Computed values

1. SnTiSSe3 (P3m1, trigonal): rVV10 unit cell volume 144.3 Å³, number of formula units Z 1, volume per atom 24.05 Å³
2. VPd2Pt (P4/mmm, tetragonal): GGA-PBEsol unit cell volume (4 atoms) 56.92 Å³